Computed values

When AgCuAuSn [Pmmm] is calculated with DFT (r2SCAN), the unit cell volume is 69.43 Å³, the number of formula units Z is 1 and the volume per atom is 17.36 Å³.
We ran r²SCAN+rVV10 on inverse Heusler CoFe<sub>2</sub>Ge and found that its unit cell volume is 182.2 Å³ and its number of formula units Z is 4.
When LiPbLuF6 [P-6, no. 174] is calculated with PBE0, the unit cell volume (9 atoms) is 116.5 Å³ and the volume per atom is 12.94 Å³.
When SnAgScS<sub>4</sub> [Imma, no. 74] is calculated with DFT (PBEsol), the unit cell volume (28 atoms) is 605.7 Å³ and the volume per atom is 21.63 Å³.